GGA-PBEsol run on Mn₅Ge₂ (No. 15) (remark: doubtful) finished: unit cell volume = 326.3 Å³, number of atoms in the cell = 28
PET-OMAD-S (machine-learned potential) run on HfTa₂Nb₂ (No. 2) finished: unit cell volume = 91.27 Å³, number of formula units Z = 1